[r2SCAN] AlPt2Y [#62]: density = 11.37 g/cm^3, formation energy ΔEcp relative to the most competing phases = 56 meV per atom, cohesive energy Ec = 5.99 eV per atom, N(EF) = 0.49 per eV per atom
[r2SCAN] V2BaOF6 [#9]: maximum local magnetic moment = 1.79 μ_B, magnetic polarization J = 0.35 T, modulus of the electron spin polarization P(EF) = 100 %, energy of the lowest non-ferromagnetic order relative to the ferromagnetic state = 4.3 meV per magnetic atom
[PBEsol] B2 KCl [Pm-3m], (110) surface, 10.9 Å film (remark: doubtful: it includes the strain energy of another functional's geometry): surface energy γ = 0.22 J/m² [measured: KCl (Fm-3m): surface energy = 0.11 J/m² (298 K)]
[PBE] Rb4Au3I7 [C2/m]: V/N = 68.3 Å3/atom